Simulation summary

[r2SCAN] Zr5PbBi2 in Ama2: ΔE_f = -0.40 eV per atom
[r2SCAN] yttrium boride YB4 in P4/mbm, no spin: density = 4.33 g cm⁻³, E_coh per atom = 6.44 eV per atom, Fermi-level density of states = 0.10 per eV per atom; vs measured: YB4 (UB4 type, P4/mbm): density 4.26 g/cm³ (single crystal, grown in Al flux)
[PBE] KNi2TeO6 in P21: maximum local magnetic moment = 1.51 Bohr magnetons, spontaneous magnetization = 0.00 T, min(E_non-FM) − E_FM = -8 meV per magnetic atom
[HSE06] Sc8InGaAl2N12 in P-1, -4.5% biaxial strain in the (001) plane: calculated direct band gap = 1.589 eV